Computed values

Sc3P2Se [I4/mmm] by DFT (r2SCAN) => interband ε2 (3 eV) 9.3, interband ε2 (5 eV) 8.8
ZrCoZnIn [F-43m] by DFT (r2SCAN) => interband ε2 (3 eV) 18, interband ε2 (5 eV) 11
Ti3FeCo2 [P4/mmm] by DFT (r2SCAN) => interband ε2 (0.5 eV) 31, interband ε2 (0.75 eV) 14, interband ε2 (1 eV) 12, interband ε2 (1.25 eV) 16, interband ε2 (1.5 eV) 20, interband ε2 (2 eV) 24
MgPdIr2O6 [Cmmm] by DFT (r2SCAN) => interband ε2 (0.5 eV) 15, interband ε2 (0.75 eV) 7.8, interband ε2 (1 eV) 4.0, interband ε2 (1.25 eV) 2.5, interband ε2 (1.5 eV) 3.2, interband ε2 (2 eV) 2.7
MgAg3Zn2 [Cmmm] by DFT (r2SCAN) => interband ε2 (3 eV) 11, interband ε2 (5 eV) 2.6
W2RhPt5 [Amm2] by DFT (r2SCAN) => interband ε2 (3 eV) 37, interband ε2 (5 eV) 8.7
Sc3HfCu4 [R-3m] by DFT (r2SCAN) => interband ε2 (3 eV) 8.6, interband ε2 (5 eV) 7.5
BaIn2Ga2 [I4/mmm] by DFT (r2SCAN) => interband ε2 (3 eV) 17, interband ε2 (5 eV) 4.6